First-principles data

| Compound | Space group | System | Method | Remark | Result |
|---|---|---|---|---|---|
| Hf₂ZrS₃Se₃ | No. 146 | substitutional vanadium on the Zr site, 1-in-4 replacement | rVV10 | - | M_tot per cell 1 Bohr magnetons; largest on-site spin moment 1.072 Bohr magnetons |
| Hg₃As₂Cl₂ | No. 2 | neutral vacancy on the Cl sublattice, simulation box of 35 atoms | r²SCAN+D3(BJ) | doubtful | M_tot per cell 1 Bohr magnetons; largest on-site spin moment 0.409 Bohr magnetons |
| β-SO₃ | - | substitutional Pt on the S site, Pt doping level: 12.5% | r²SCAN+rVV10 | - | M_tot per cell 2 Bohr magnetons; largest on-site spin moment 0.559 Bohr magnetons |
| rhombohedral LaAlO₃ | - | substitutional Ni on the Al site, Ni doping level: 7.14% | vdW-DF2 | - | M_tot per cell 0.999 Bohr magnetons; largest on-site spin moment 0.766 Bohr magnetons |
| FrMnCl₃ | No. 194 | substitutional Al on the Mn site, 1-in-6 replacement | r2SCAN | - | M_tot per cell 24 Bohr magnetons; largest on-site spin moment 4.401 Bohr magnetons |
| orthorhombic GeSe | - | substitutional Nb on the Ge site, Nb doping level: 12.5% | PBEsol | doubtful | M_tot per cell 0.450 Bohr magnetons; largest on-site spin moment 0.296 Bohr magnetons |
| Sr₈AuAs₅ | No. 82 | neutral vacancy on the As sublattice (site 2 of 2), simulation box of 28 atoms | r²SCAN+rVV10 | - | M_tot per cell 1 Bohr magnetons; largest on-site spin moment 0.105 Bohr magnetons |
| δ′-SrSiO₃ | - | substitutional Ga on the Si site (site 1 of 2), 1-in-8 replacement | r²SCAN+D4 | - | M_tot per cell 1 Bohr magnetons; largest on-site spin moment 0.572 Bohr magnetons |
| 6H-SiC | P63mc | Nb substituting for Si (site 2 of 3), 1 in 24 | Hartree-Fock | doubtful: a hybrid seldom loses a moment, so this one has probably kept a false state from its start | M_tot per cell 0.000 Bohr magnetons; largest on-site spin moment 0.000 Bohr magnetons |
| Mg₆CrMnO₈ | No. 123 | neutral vacancy on the O sublattice (next to 4 Mg and 2 Mn), simulation box of 32 atoms | HSE12s | - | M_tot per cell 18 Bohr magnetons; largest on-site spin moment 4.417 Bohr magnetons |
| Ag₂ZnSnS₃Te | No. 1 | substitutional P on the Te site, 1-in-4 replacement | optPBE-vdW | doubtful: the moment doesn't fit the electron count, so bands are partly filled on this k-mesh | M_tot per cell 0.787 Bohr magnetons; largest on-site spin moment 0.134 Bohr magnetons |
| Cs2TlCl5 | I4mm | neutral Tl vacancy, 32-atom cell | BEEF-vdW | - | M_tot per cell 1.001 Bohr magnetons; largest on-site spin moment 0.270 Bohr magnetons |
| Ti2W3C2N3 | P3m1 | neutral N vacancy (site 3 of 3), 40-atom cell | PBEsol | doubtful | M_tot per cell 0.000 Bohr magnetons |
| FrLiPo | No. 129 | neutral H interstitial, simulation box of 24 atoms | r²SCAN+D4 | - | M_tot per cell 0.924 Bohr magnetons; largest on-site spin moment 0.386 Bohr magnetons |
| Al₄NP₂As | No. 25 | neutral vacancy on the P sublattice (site 1 of 2), simulation box of 32 atoms | r2SCAN | - | M_tot per cell 0.997 Bohr magnetons; largest on-site spin moment 0.070 Bohr magnetons |
| ZrMo₂O₈ | No. 164 | substitutional Au on the Mo site, Au doping level: 16.7% | SCAN+rVV10 | - | M_tot per cell 1 Bohr magnetons; largest on-site spin moment 0.319 Bohr magnetons |